Simulation summary

Compound; Symmetry; System; Theory; Remark; Result
α-CaF2(111)/orthorhombic PtF4(110) interface; -; -; r2SCAN+rVV10; -; "work of separation 0.975 J/m²; shortest distance across 1.94 Å; interface dipole -1.68 eV"
KIn(SO4)2; No. 12; -; r2SCAN; -; "energy above hull 0.0 meV/atom; cohesive energy 4.42 eV/atom; density 3.27 g/cm³"
Mn3Fe3Ga2; Pmmm; neutral Fe vacancy (site 2 of 3), 32-atom cell; PBEsol; -; "density of states within about 0.4 eV of the Fermi level 0.948 states/eV per atom; spin polarisation near the Fermi level 10.99 %; net spin moment of the cell 45.31 μB; largest spin moment on one atom 2.180 μB"
YNi4In; No. 216; -; r2SCAN; -; "mean Bader basin volume (Y) 13.5 Å³; mean Bader basin volume (Ni) 13.5 Å³; mean Bader basin volume (In) 17.7 Å³"
NaAgMnI4; No. 82; -; r2SCAN+U+rVV10 shifted to the HSE06 gap; -; "refractive index at 589 nm (across c) 2.01; refractive index at 589 nm (along c) 2.00"
NiSi/AlP(001); -; -; r2SCAN; -; interface energy 1.46 J/m²
LaNi4In6; No. 121; -; r2SCAN; -; "plasma frequency 2.20 eV; rms Fermi velocity 3.39 ×10⁵ m/s; resistivity times mean free path 35.4 ×10⁻¹⁶ Ω m²; lowest plasma frequency 1.99 eV; highest plasma frequency 2.30 eV; resistivity times mean free path along best axis 32.3 ×10⁻¹⁶ Ω m²"
CrFe6Al5; Cmmm; -; r2SCAN; metallic, and in good metals electrons carry most of the heat; "bulk over shear modulus 1.49; longitudinal sound speed 6.01 km/s; transverse sound speed 3.58 km/s; mean sound speed 3.96 km/s; Debye temperature 509 K; minimum lattice thermal conductivity 1.4 W/(m K)"
Sr2BiI; No. 74; -; SevenNet-0 (machine-learned potential); -; volume 39.4 Å³/atom
HfZrS3Te; P-3m1; -; r2SCAN+D3(BJ); -; "lattice constant a 3.717 Å; lattice constant c 24.59 Å"
ScInAlN3; No. 164; -; PBEsol; -; "elastic constant C13 97.56 GPa; elastic constant C33 452.4 GPa; elastic constant C44 127.4 GPa; Poisson's ratio (Hill average) 0.236; longitudinal speed of sound in a polycrystal 8.155 km/s; transverse speed of sound in a polycrystal 4.792 km/s"
Mn4Fe3Ga2; P-1; -; r2SCAN; -; "largest atomic moment 3.53 μB; magnetisation 0.00 T; size of the spin polarisation at Fermi level 0.00 %; lead of parallel spins over the best other order -6 meV per magnetic atom"